r²SCAN predicts that CuAu₂Zn (space group I4/mmm) has a spectral reflectance R(λ) at 450 nm of 44 %, a spectral reflectance R(λ) at 550 nm of 79 %, a spectral reflectance R(λ) at 633 nm of 94 % and a spectral reflectance R(λ) at 650 nm of 95 %.